DFT results

Crystal & Space group & Method & Remark & Result \\
\hline
VPtSSe$_3$ & P3m1 & PBE+D3(BJ) & another spin order may be lower & total spin moment 1.25 μB per formula unit \\
LuFeNO & P4/mmm & HSEsol & another spin order may be lower & net magnetisation 4.0 μB per formula unit \\